r2SCAN+D4 predicts that BiThO3(IO3) (P21/c) has an energy of exfoliation of 42.3 meV Å⁻² and an exfoliation energy per unit area without the van der Waals term of 27.6 meV Å⁻².